Simulation summary

## RhIn₂ (I4/mcm, no. 140)
r2SCAN results
remark: doubtful
bulk resistivity × MFP, basal plane: 9.298 10⁻¹⁶ Ω m²
(ρλ)_c: 21.34 10⁻¹⁶ Ω m²
Poisson's ratio (Voigt–Reuss–Hill average): 0.305
polycrystalline longitudinal sound velocity: 4.447 km/s
polycrystalline transverse sound velocity: 2.353 km/s
θD from the mean sound velocity: 283.2 K

## C₃H₅N₂NaO₄S (P2₁/c, no. 14)
r2SCAN+rVV10 results
1s orbital population per H atom (occupied states): 0.5
centre of gravity of the occupied H 1s states with respect to the top of the valence band: -6.50 eV
3p orbital population per S atom (occupied states): 1.5
centre of gravity of the occupied S 3p states with respect to the top of the valence band: -6.60 eV

## Cs₂SrAs₂O₇ (C2/c, no. 15)
HSE06 results
calculated lowest direct bandgap: 5.80 eV
calculated energy gap including spin-orbit interaction: 5.80 eV

## KAlAs2O7 (P-1), at 600 K
r2SCAN results
upper cut-off frequency enclosing 50% of the integrated spectral thermal conductivity κ(ω) for 100 nm grains: 118 cm-1
upper cut-off frequency enclosing 90% of the integrated spectral thermal conductivity κ(ω) for 100 nm grains: 449 cm-1

## LuMoO4Br (P-1)
PBEsol results
remark: without LO-TO splitting
highest optical phonon frequency at Γ: 944 cm-1

## BaSbAs (Amm2, no. 38)
HSE06 results
calculated energy gap including spin-orbit interaction: 0.00 eV

## Ti₃O₄ (C2/m, no. 12)
r2SCAN+U results
theoretical density: 4.51 g/cc
E_compound − E_competing phases: 47 meV/atom

## BaSc2ZnSe5 (I4/mcm)
HSE06 results
cell volume per atom: 23.3 Å³/atom

## CdGe₂As₂ (R3̄m, no. 166)
r2SCAN+rVV10 results
remark: without LO-TO splitting
highest optical phonon frequency at Γ: 214 cm-1

## Sr₂MgIr₄Sb₃ (P4̄m2, no. 115)
r2SCAN results
cell volume per atom: 21.4 Å³/atom

## HgZn2Te3 (Cc), F on Te's site, site 4a at 0.14 0.09 0.39, in the growth that favours it most
r2SCAN+rVV10 with HSE06 band edges results
defect formation energy at the valence band maximum (q = +1): 0.82 eV
defect formation energy at the valence band maximum (q = 0): 1.96 eV
defect formation energy at the valence band maximum (q = -1): 2.16 eV
defect formation energy at the valence band maximum (q = -2): 3.89 eV
defect formation energy at the valence band maximum (q = -3): 5.12 eV

## gamma-Li₃VO₄
HSE06 results
electronic contribution to the dielectric constant: 2.92
optical refractive index: 1.71
optical birefringence: 0.042
optical reflectivity at photon energies below Eg: 0.068
electronic polarizability: 7.99 Å³ per formula unit

## amorphous Ge–Si–Sb–S (17 at.% Ge, 10 at.% Si, 25 at.% Sb and 48 at.% S)
r2SCAN+D3 results
remark: a learned potential made the glass
calculated electronic band gap ignoring tail states: 1.652 eV

## TeSeO (P2₁/m, no. 11), n-type carriers
HSE06 with spin–orbit coupling results
900 K Seebeck coefficient when doped to 1e+18 carriers per cubic centimeter: -616 μV/K
900 K Seebeck coefficient when doped to 1e+19 carriers per cubic centimeter: -420 μV/K
900 K Seebeck coefficient when doped to 1e+20 carriers per cubic centimeter: -235 μV/K
900 K Seebeck coefficient when doped to 1e+21 carriers per cubic centimeter: -111 μV/K

## CrTe2 (C2/m)
rev-vdW-DF2 results
cell volume per atom: 25.2 Å³/atom

## KCr₃S₅ (C2/m, no. 12)
r2SCAN results
C46: -1.8 GPa

## NiPt₃Te₄ (Fmmm, no. 69), +2% (001) biaxial strain
r2SCAN results
cell volume per atom: 26.4 Å³/atom

## BaGa2Se2S2 (Cccm), at 300 K
r2SCAN+rVV10 results
median vg (heat carriers, highest-κ direction): 1.7 km/s
median τ of heat-carrying phonons along the κ_max direction: 9.0 ps

## La₈As₂Sb₂SeS₃ (C2/m, no. 12)
HSE06 results
cell volume per atom: 29.0 Å³/atom

## CoNi₄Zn₂Si₈ (I4/mmm, no. 139)
PBEsol results
modulus of rigidity: 59 GPa
elastic modulus (E): 157 GPa

## HgCr2Se4 (Fd-3m)
PBE results
a-axis lattice constant: 10.886 angstrom
observed: a = 10.725 Å (spinel)

## Rh₆GaAl₅ (Cmmm, no. 65)
r2SCAN results
Re εr at 633 nm wavelength: 1.5
Im(ε) at 633 nm: 14

## Ti₅Pt₆Zn (Immm, no. 71)
r2SCAN results
remark: metallic, and in good metals electrons carry most of the heat
ratio of bulk to shear moduli (K/G): 2.38
speed of sound (longitudinal): 4.90 km/s
transverse elastic wave velocity vt: 2.54 km/s
mean sound velocity vm: 2.85 km/s
Debye temperature TD: 342 K
lower limit of lattice thermal conductivity: 0.91 W/(m·K)

## Pb3ZnO4 (P213)
r2SCAN with independent particles and HSE06's gap results
Abbe's number: 9.8
polarization anisotropy of the absorption onset: 0.00 eV
electronic contribution to the relative permittivity at the independent-particle level: 4.56
maximum theoretical power conversion efficiency (PCE) of a solar absorber layer 500 nm thick: 4.0 %
optical absorption coefficient α at 589 nm: 0.00 per μm

## Rb₃UNp₂S₆ (C2/m, no. 12)
r2SCAN+rVV10 results
E above hull: 0.0 meV/atom
cohesive energy of the solid: 4.94 eV per atom
theoretical density: 5.62 g/cc
spin-orbit-corrected formation energy per atom: -1.832 eV per atom

## V₅Se₄ (I4/m, no. 87), Ru substitutional on vanadium (Ru_V) (12-fold site), substituted fraction x = 1/15
HSE06 results
remark: doubtful: a missing or small moment may come from starting with too little spin, or none
electronic density of states near the Fermi level (within about 0.4 eV): 0.477 states/eV per atom

## Co3Si (Fm-3m), on the lattice of Ru3Si
PBEsol+DMFT results
largest long-lived d-shell local moment in the paramagnetic state: 1.847 Bohr magnetons
maximum instantaneous local moment of a d shell: 1.973 Bohr magnetons

## Heusler LiAg2In (Fm-3m)
r2SCAN with spin–orbit coupling results
remark: The undoped crystal's own electrons and holes change the coefficient by 10 μV/K or more up to 10²¹ per cm³ at 300 K, up to 10²¹ at 600 K and up to 10²¹ at 900 K, and the second set's often at heavier doping and lower temperature too. Those values hang on the overlap, and on giving electrons and holes the same relaxation time. r2SCAN can close a real gap
electrical conductivity per relaxation time σ/τ of the undoped material at 300 K: 1400 ×10¹⁸ per Ω m s
electrical conductivity per relaxation time σ/τ of the undoped material at 600 K: 1400 ×10¹⁸ per Ω m s
electrical conductivity per relaxation time σ/τ of the undoped material at 900 K: 1400 ×10¹⁸ per Ω m s

## K₂Sc₂UTe₆ (C2/m, no. 12)
r2SCAN+rVV10 results
a-axis electron effective mass: 3.6 m_0
electron mass parallel to the b-axis: 6.2 m_0

## NiB (C2/c, no. 15), Ga substitutional on B (Ga_B), substituted fraction x = 1/16
HSE06 results
electronic density of states near the Fermi level (within about 0.4 eV): 0.314 states/eV per atom

## Ba₂Cu₂Al (Immm, no. 71)
r2SCAN results
hyperbolic window width: 0.00 eV
mean interband ε″ (800–2500 nm): 28

## C10H6Se2 (P-1), at 0.5 GPa
r2SCAN+D3(BJ)-ATM results
electron effective mass: 1.33 m_0